DFT results

crystal & symmetry & system & method & result \\
\hline
tetragonal MgZnO$_2$ & No. 115 & +2.4% (100) biaxial strain & PET-MAD-S 1.6+D3(BJ) (machine-learned potential) & lowest optical phonon at the zone centre (negative if imaginary) 182.9 cm⁻¹ \\
B2 PdCu & Pm-3m & +1% uniaxial strain along [110] & GGA-PBEsol & lowest optical phonon at the zone centre (negative if imaginary) 218.5 cm⁻¹; electron-phonon coupling constant λ 0.116; electrons' mean free path at 300 K 27.21 nm \\
W5Nb3 & R32 & - & r²SCAN & lowest optical phonon at the zone centre (negative if imaginary) 107.6 cm⁻¹ \\
GaSb & - & under biaxial strain of +2% in the (001) plane, other dimensions fixed & GGA-PBEsol & lowest optical phonon at the zone centre (negative if imaginary) 208.7 cm⁻¹ \\
CsPbCl$_2$Br perovskite & No. 123 & uniaxial strain ε = -2% along [100] & GGA-PBEsol & lowest optical phonon at the zone centre (negative if imaginary) -49.37 cm⁻¹ \\
tetragonal KNaTe & No. 129 & - & LDA & lowest optical phonon at the zone centre (negative if imaginary) 60.41 cm⁻¹; mean electronic relative permittivity 4.471; long-wavelength refractive index (mean over directions) 2.115 \\
WC-type HfS & - & - & optB88-vdW & lowest optical phonon at the zone centre (negative if imaginary) 297.1 cm⁻¹ \\
CaPb2Bi2 & P-3m1 & - & GGA-PBEsol & lowest optical phonon at the zone centre (negative if imaginary) 25.66 cm⁻¹ \\
cubic Mo$_3$Ag & No. 223 & - & MACE-MPA-0 (machine-learned potential) & lowest optical phonon at the zone centre (negative if imaginary) 73.14 cm⁻¹ \\
hexagonal ScBN$_2$ & No. 187 & - & LDA & lowest optical phonon at the zone centre (negative if imaginary) -466.0 cm⁻¹ \\
tetragonal YGaN$_2$ & No. 115 & - & PET-OMat-S+D3(BJ) (machine-learned potential) & lowest optical phonon at the zone centre (negative if imaginary) 162.7 cm⁻¹; mean lattice thermal conductivity at 300 K 23.76 W/(m K); lattice thermal conductivity across the c axis at 300 K 28.76 W/(m K); lattice thermal conductivity along the c axis at 300 K 13.75 W/(m K); mean lattice thermal conductivity at 300 K with a single isotope of each element 24.01 W/(m K) \\
hexagonal Mo$_2$CSi & No. 187 & - & r²SCAN & lowest optical phonon at the zone centre (negative if imaginary) 189.3 cm⁻¹; resistivity from phonons at 300 K (in the basal plane) 29.68 μΩ cm; resistivity from phonons at 300 K (along c) 15.97 μΩ cm; electron-phonon coupling constant λ 0.350; electrons' mean free path at 300 K 6.944 nm \\